| compound | symmetry | functional | result |
|---|---|---|---|
| Mn4P3 | C2/m, no. 12 | DFT (PBEsol) | volume of the unit cell 321.0 Å³; number of formula units Z 4 |
| Pt2GeSi | P21/m | PET-OMat-S (machine-learned potential) | volume of the unit cell (8 atoms) 128.8 Å³; volume per atom 16.10 Å³ |
| Ca2BiTaO6 | P4/mmm | DFT (PBE) | volume of the unit cell 152.0 Å³; number of atoms in the cell 10; volume per atom 15.20 Å³ |
| TiSO5 | Pnma, no. 62 | SevenNet-l3i5 (machine-learned potential) | volume of the unit cell (Z = 4) 395.5 Å³ |
| Fe5Co2Ni | I4/mmm, no. 139 | r2SCAN meta-GGA | volume of the unit cell 183.8 Å³; number of atoms in the cell 16; volume per atom 11.48 Å³ |
| Zr4Ti4ZnAg3 | I4mm | DFT (PBEsol) | volume of the unit cell (Z = 2) 439.1 Å³ |
| CsKPbCl6 | F-43m, no. 216 | HSEsol | volume of the unit cell 1083 Å³; number of formula units Z 4 |
| Mo2CoAl | F-43m, no. 216 | PW91 | volume of the unit cell 227.2 Å³; number of formula units Z 4; volume per atom 14.20 Å³ |
| ZrRuN2 | R-3m | PET-OMat-S (machine-learned potential) | volume of the unit cell (hexagonal axes, 12 atoms) 128.3 Å³ |
| TlAuTe | P63/mmc, no. 194 | r2SCAN+rVV10 | volume of the unit cell 175.1 Å³; number of atoms in the cell 6 |
| YGa2N3 | P-3m1, no. 164 | DFT (PBE) | volume of the unit cell (6 atoms) 68.63 Å³; volume per atom 11.44 Å³ |
| BaMg3Te4 | P4/mmm, no. 123 | r2SCAN meta-GGA | volume of the unit cell 254.2 Å³; number of formula units Z 1 |
| WO3 | Cmcm, no. 63 | r2SCAN+rVV10 | volume of the unit cell 222.1 Å³; number of formula units Z 4 |
| Nb3VMo4 | Pmmm, no. 47 | r2SCAN meta-GGA | volume of the unit cell (Z = 1) 128.8 Å³ |
| TiAg2Al | Fm-3m, no. 225 | AM05 | volume of the unit cell 257.4 Å³; number of formula units Z 4 |
| CaIrPtO6 | P312 | vdW-DF2 | volume of the unit cell 124.3 Å³; number of formula units Z 1 |
| LaAg | Pm-3m | DFT (PBEsol) | volume of the unit cell (Z = 1) 52.77 Å³ |
| BeCdNCl | P3m1, no. 156 | DFT-LDA | volume of the unit cell (Z = 1) 65.28 Å³ |
| Pb2CdSnTe4 | P2/m, no. 10 | SevenNet-l3i5 (machine-learned potential) | volume of the unit cell 264.0 Å³; number of formula units Z 1; volume per atom 33.00 Å³ |
| LaAg2Si2 | I4/mmm, no. 139 | PBEsol+U | volume of the unit cell (Z = 2) 190.8 Å³; volume per atom 19.08 Å³ |
| cubic MoC | Fm-3m, no. 225 | vdW-DF-cx | volume of the unit cell (8 atoms) 82.07 Å³ |
| K4ZnSb2 | R-3m, no. 166 | HSE06 hybrid DFT | volume of the unit cell (hexagonal axes, 21 atoms) 914.3 Å³; volume per atom 43.54 Å³ |
| GaSe2 | P-1, no. 2 | r2SCAN+D3(BJ) | volume of the unit cell (Z = 2) 154.2 Å³ |
| K2NiF4-type Ba2ZrS4 | - | DFT (PBEsol) | volume of the unit cell (Z = 2) 381.2 Å³; volume per atom 27.23 Å³ |